Computed values

Rb2CuVS4 (Fddd, #70); r²SCAN+rVV10; phonon cutoff frequency 498 1/cm; highest zone-center longitudinal optical phonon frequency 498 1/cm; average phonon frequency 194 1/cm; ΘD from the first moment of the phonon DOS 373 K; maximum phonon gap width Δω_max 101 1/cm; phonon zero-point energy EZP 36.2 meV/atom
Rb2Zn3ScF12 (R-3m, #166); DFT (r2SCAN); interband part of Im ε(ω) at a photon energy of 0.5 eV 8.4; interband part of Im ε(ω) at a photon energy of 0.75 eV 1.5; interband part of Im ε(ω) at a photon energy of 1 eV 0.14; interband part of Im ε(ω) at a photon energy of 1.25 eV 0.18; interband part of Im ε(ω) at a photon energy of 1.5 eV 0.39; interband part of Im ε(ω) at a photon energy of 2 eV 0.56
a-(SnO2)0.659(ZnO)0.259(Ga2O3)0.081; r²SCAN+rVV10 (remark: a learned potential made the glass); mass per unit volume 6.224 g/cm3; Young modulus 120.946 GPa; mean cationic coordination number ⟨CN⟩ 5.351; average bond length d_avg 2.028 Å; energy of formation -1.753 eV atom⁻¹
ZrW2S2Se4 (P-3m1); rVV10; minimum optical phonon frequency ω_min at the Γ point (imaginary modes negative) 22.23 1/cm
Sc4O4Se3 (Amm2, #38); HSE06 + SOC; σa/τ (undoped, 900 K) 0.017 ×10¹⁸ per Ω m s
Fe3AuN (Pm-3m, #221); r²SCAN + SOC; local orbital moment on Fe for spin quantisation along the a axis 0.044 μB; local orbital moment on Au for spin quantisation along the a axis 0.063 μB; local orbital moment on N for spin quantisation along the a axis 0.003 μB
Pb2OF2 (P4_2/nmc, #137); DFT-PBEsol; theoretical E_gap 2.75 eV
AgBrCl (P21/m); r²SCAN+D3(BJ); min. Cl–1NN distance 2.480 Å; maximum first-shell bond length around chlorine 2.480 Å
FeNi6Pt (P4/mmm); DFT (r2SCAN); magnetization 1.00 T; spin polarization at the Fermi level -70 %
Eu2ScNbO7 (Imma); DFT (r2SCAN); Vzz(Sc) 5.24 ×10²¹ V/m²; Sc-site field-gradient asymmetry parameter 0.34; magnitude of e²qQ/h at the Sc site 27.9 MHz; highest zero-field quadrupole resonance frequency of the Sc nuclei 5.90 MHz; Vzz(Nb) 12.8 ×10²¹ V/m²; Nb-site field-gradient asymmetry parameter 0.33
Ni3B (P2_1/m, #11); DFT (r2SCAN); real part of the dielectric constant at a wavelength of 633 nm -9.2; imaginary part of the relative permittivity at 633 nm 16
BaMg2Ir (Cmcm, #63), 193Ir Mössbauer effect; DFT (r2SCAN); isomer shift at Ir nuclei with respect to a metallic Ir absorber 1.48 mm/s